Calculated properties

BaRh3B2 in P6/mmm, (0001) in-plane biaxial strain of -1%
functional: DFT-r2SCAN
mean density of states in a window of roughly ±0.2 eV centred on EF: 0.312 states/eV per atom
elastic strain energy: 3.586 meV atom⁻¹
⟨σ∥⟩ (tension positive): -4.091 GPa

YPd7Ge2 in I4/mmm
functional: DFT-r2SCAN
real part of the dielectric constant at a wavelength of 633 nm: 5.7
optical dielectric constant (imaginary part, 633 nm): 24

Cu4Sn7S16 in R3m
functional: DFT-r2SCAN
crystallographic density Dx: 4.64 g/cm3
observed: Cu4Sn7S16 (trigonal, R-3m): density = 4.697 g/cm³ (single crystal, calculated from X-ray cell)

Ti2RuIn in P4/mmm
functional: DFT-r2SCAN
avg. Im ε_inter for λ from 800 to 2500 nm: 28

Am2Ti2O5S2 in I4/mmm
functional: DFT-r2SCAN
ΔHf: -2.95 eV atom⁻¹

NiIn3 in Cmcm
functional: DFT-r2SCAN
small-sphere absorption in water over the 400–700 nm range: 9.3 μm²/μm³
small-sphere absorption in water over the 700–1350 nm range: 2.9 μm²/μm³

Ag2MnSnTe4 in Pmn21
functional: r2SCAN+rVV10
V/N: 32.3 A^3/atom

RbKHg2Cl6 in C2/c
functional: r2SCAN+rVV10
E_hull: 59 meV atom⁻¹
crystal binding energy relative to isolated atoms: 2.52 eV atom⁻¹
crystallographic density Dx: 4.07 g/cm3
formation energy with SOC: -1.404 eV atom⁻¹